Oxygen-site nitrogen in SbPO4 in P2_1/m (Wyck. 2e, frac. coords [0.83, 0.25, 0.33]) was studied in HSE06 hybrid DFT, where its charge-state transition level (+1/0) referenced to the VBM equals 0.14 eV, its charge-state transition level (+1/0) under the CBM equals 5.32 eV, its charge-state transition level (0/-1) referenced to the VBM equals 1.47 eV and its charge-state transition level (0/-1) under the CBM equals 3.99 eV.
BaNiSb2 in Fmm2 was studied in r²SCAN+rVV10, where its ΔEf equals -0.7 eV/atom.